DFT results

According to r2SCAN, P at infinite dilution in Pt5Se4 [P21/c] (remark: it replaces Se) has a heat of solution at saturation of 0.27 eV and a change of volume of -4.3 Å³ per solute atom.

According to r2SCAN+rVV10, GaSnSe2 [I4/mcm] has a states at Fermi level with spin-orbit coupling of 0.30 per eV per atom.

At the r2SCAN level, CePtSi2 [Cmcm] shows an interband ε2 (3 eV) of 12 and an interband ε2 (5 eV) of 8.8.

According to r2SCAN, Zr4CoCuP2 [Pm] has an electrons per atom (filled shells, P 3p) of 3.8 and a band centre from the Fermi level (filled shells, P 3p) of -4.27 eV.

According to HSE06, TcCl2F5 [P-1] has a theoretical least direct gap of 1.00 eV.

According to r2SCAN, Ba5Ga5Pb [P-6m2] has a permittivity at 633 nm (ε1) of 3.7 and a permittivity at 633 nm (ε2) of 21.

At the r2SCAN level, Zn5In [Cmmm] shows an interband ε2 (3 eV) of 8.0 and an interband ε2 (5 eV) of 1.1.

According to r2SCAN, LaY3Mg2 [P4/mmm] has a site moments (La) of 0.07 μB.

At the r2SCAN level, Mo4Cr [I4/m] shows a mean Bader charge (Mo) of -0.07 e and a mean Bader charge (Cr) of 0.28 e.

According to r2SCAN+rVV10, C10H12CoN6O6 [C2/c] has a mean Bader basin volume (Co) of 9.1 Å³, a mean Bader basin volume (C) of 7.7 Å³, a mean Bader basin volume (O) of 16.9 Å³, a mean Bader basin volume (N) of 14.9 Å³ and a mean Bader basin volume (H) of 3.5 Å³.

At the r2SCAN level, Te_Si (site 1 of 2) in SiO2 [P212121] (site fraction 1/8) shows a substitution energy of 7.33 eV.

According to r2SCAN+rVV10, Tl2Mn2SbSe6 [C2/m] has a mean Bader charge (Tl) of 0.55 e, a mean Bader charge (Mn) of 1.17 e, a mean Bader charge (Sb) of 1.10 e and a mean Bader charge (Se) of -0.76 e.

According to r2SCAN, Ni3Pd3AgBi [Amm2] (FM ordering) has a density of states within about 0.4 eV of the Fermi level of 0.827 states/eV per atom, a spin polarisation near the Fermi level of -50.76 % and a largest spin moment on one atom of 0.515 μB.

According to r2SCAN+rVV10, TlCu2OsCl8 [P-1] has a net moment of 0.00 μB/atom.

According to r2SCAN, Sr4Ni3C5 [C2/m] has a reflectance (450 nm) of 30 %, a reflectance (550 nm) of 34 %, a reflectance (633 nm) of 32 % and a reflectance (650 nm) of 32 %.

At the r2SCAN level, VFe11Si4 [R-3m] shows a bulk modulus of 170 GPa.

At the r2SCAN level, FrNa2Be6(BO3)5 [C2] shows an electron density of states mass of 0.53 m_e, an effective density of conduction states at 300 K of 9.7e+18 per cm³, a distance to the next conduction band of 1.14 eV, a hole mass of 12 m_e, a hole density of states mass of 10 m_e and an effective density of valence states at 300 K of 8e+20 per cm³.

According to RPA@r2SCAN, hexagonal LiO has an energy of formation of -1.60 eV/atom. Measurements on it find a formation enthalpy of -634.3 kJ/mol for Li2O2 (298.15 K).

At the r2SCAN level, La5Sn [Cmmm] shows a volume of 34.1 Å³/atom.

At the HSE06 level, PtPdCo2Ni2 [Imm2] shows a theoretical band gap of 0.00 eV.

At the r2SCAN level, B1 AlN (ε_biax = -1.2% in the (001) plane) shows a lowest optical phonon at the zone centre (negative if imaginary) of 417.4 cm⁻¹, a mean electronic relative permittivity of 4.712, a long-wavelength refractive index (mean over directions) of 2.171 and a birefringence (extraordinary less ordinary index) of 0.023. Experimentally, unstrained AlN (P63mc) has an electronic permittivity of 4.6 and a refractive index of 2.11 (at 1550 nm, 300 K).

At the r2SCAN level, LaIrPO [P4/nmm] shows an interband ε2 (0.5 eV) of 1.1, an interband ε2 (0.75 eV) of 4.0, an interband ε2 (1 eV) of 3.9, an interband ε2 (1.25 eV) of 5.0, an interband ε2 (1.5 eV) of 6.2 and an interband ε2 (2 eV) of 4.6.

According to GFN1-xTB (tight binding), w-BN [P63mc] (uniaxial ε_[11-20] = +2.4%, ε_⊥ = 0) has an energy relative to the unstrained cell of 9.154 meV/atom and a uniaxial stress, positive in tension of 20.20 GPa.

At the r2SCAN level, Sc2Se2S [Immm] (absolute temperature 600 K) shows a lattice thermal conductivity (a) of 5.6 W/(m K), a lattice thermal conductivity (b) of 4.7 W/(m K) and a lattice thermal conductivity (c) of 2.5 W/(m K).